DFT results

| Formula | Symmetry | Case | Method | Remark | Result |
|---|---|---|---|---|---|
| hexagonal CaMg2Cu3 | P63/mmc | - | r²SCAN | - | states at the Fermi level 0.38 per eV per atom |
| monoclinic C2H6Cl2SO | P21 | at 4 GPa | rVV10 | - | lowest optical phonon at the zone centre (negative if imaginary) 55.14 cm⁻¹ |
| amorphous Ca40Al38Si22 oxide | - | - | r²SCAN+rVV10 | a learned potential made the glass | mean Born charge (Al) 2.58 e; mean Born charge (Ca) 2.34 e; mean Born charge (O) -1.82 e; mean Born charge (Si) 2.99 e |
| alpha-quartz SiO2 | P3221 | C on Si's site next to Mg on Si's site | HSE | C_Si–Mg_Si can rearrange into a lower defect | binding energy (positive if they attract) (C_Si(0) + Mg_Si(-1) → C_Si–Mg_Si(-1)) 1.17 eV; binding energy (positive if they attract) (C_Si(0) + Mg_Si(-2) → C_Si–Mg_Si(-2)) 0.89 eV |
| rhombohedral Sm2Cr2Fe15 | R-3m | - | r²SCAN | - | states at the Fermi level per eV per atom of its element (Sm 5d) 0.34; states at the Fermi level per eV per atom of its element (Cr 3d) 0.85; states at the Fermi level per eV per atom of its element (Fe 3d) 0.48 |
| cubic Ni16Ti7SnO32 | P-43m | - | HSE | - | density 5.42 g/cm³; energy above competing phases 7 meV/atom |
| Cs2TcP2 | Ibam | - | HSE | - | sizes of the largest moments within atomic spheres (Tc) 0.28 μB |
| Cd4ZnO5 | R3m | (11-20) surface, ending in Cd4ZnO5 over Cd4ZnO5, from the bulk band edges | r²SCAN | - | surface ionization energy 5.7 eV |
| monoclinic CeTi2O6 | C2/c | valence-band holes | HSE06 + SOC | - | highest power factor over relaxation time (300 K) 14 ×10¹⁰ W/(m K² s); highest power factor over relaxation time (600 K) 24 ×10¹⁰ W/(m K² s); highest power factor over relaxation time (900 K) 27 ×10¹⁰ W/(m K² s) |
| orthorhombic Na4LiVCl8 | Cmmm | - | r²SCAN+U | - | mean spins with what they induce (V) 2 μB |
| monoclinic Ca2PdRuO6 | C2/m | - | r²SCAN | - | states at the Fermi level per eV per atom of its element (Ca 3d) 0.007; states at the Fermi level per eV per atom of its element (Pd 4d) 0.27; states at the Fermi level per eV per atom of its element (Ru 4d) 0.36; states at the Fermi level per eV per atom of its element (O 2p) 0.069 |
| trigonal Mg2Pd4In3 | P-3m1 | - | r²SCAN | - | interband ε2 (0.5 eV) 38; interband ε2 (0.75 eV) 14; interband ε2 (1 eV) 7.0; interband ε2 (1.25 eV) 4.9; interband ε2 (1.5 eV) 3.0; interband ε2 (2 eV) 5.0 |
| Cu3Sn(001) contact to SrBi2Ta2O9(110) | - | - | r²SCAN+rVV10 with HSE06 band edges | this method failed a lab check: a barrier's change between two metals on one substrate | electron barrier 0.87 eV; hole barrier 2.86 eV |
| orthorhombic Ca2RhO4 | Pbam | - | HSE | - | calculated band gap 1.6 eV |
| tetragonal Rb2VF4 | I4/mmm | +1% biaxial strain in the (001) plane | r²SCAN+D3(BJ) | - | largest spin moment on one atom 2.409 μB; energy relative to the unstrained cell 1.316 meV/atom; mean in-plane stress, positive in tension 1.225 GPa |
| chalcopyrite BeSiP2 | - | - | a thermal average over PBEsol's bands (fitted to HSE06's, with spin-orbit coupling) | - | holes' conductivity mass on HSE06's bands 0.490 mₑ |